Computed values

## rhombohedral Al1 As6 In6 P1 (R3m), (0001)-plane biaxial strain: -1%
DFT-HSE06 results
calculated band gap: 0.78 eV

## monoclinic Be1 Hg1 S2 (Cm)
BEEF-vdW results
hole mass (harmonic mean over directions): 0.417 m_e

## Ti2CrCoIr2Ga2 (P-4m2)
DFT-r2SCAN results
log moment slope with log volume: 1.41
hydrostatic bulk modulus: 193 GPa

## orthorhombic Ga2 In1 Sn1 (Pmmn)
DFT-r2SCAN results
permittivity at 633 nm (ε1): -40
permittivity at 633 nm (ε2): 22